Formula  Symmetry  Theory  Remark  Total spin moment [μB/formula unit]
monoclinic Bi₂SnS₅  P2₁/m, monoclinic  r2SCAN+rVV10  -  0.00
cubic BaSrUNiO₆  F-43m, cubic  DFT (r2SCAN)  another spin order may be lower  2.0